| formula | symmetry | method | result |
|---|---|---|---|
| AuLaPtSn2 | P4/nmm | DFT-r2SCAN | Au 5d electron count per atom (filled states) 9.6; band center ε_5d − EF of occupied Au states -4.94 eV; Sn 5s electron count per atom (filled states) 1.4; band center ε_5s − EF of occupied Sn states -7.90 eV; Sn 5p electron count per atom (filled states) 2.8; band center ε_5p − EF of occupied Sn states -3.34 eV |
| C14H10ClNO6 | P-1 | r²SCAN+rVV10 | C 2p electron count per atom (filled states) 2.6; centroid of the occupied C 2p PDOS (E_VBM = 0) -5.23 eV; H 1s electron count per atom (filled states) 0.6; centroid of the occupied H 1s PDOS (E_VBM = 0) -6.75 eV; O 2p electron count per atom (filled states) 4.6; centroid of the occupied O 2p PDOS (E_VBM = 0) -4.84 eV |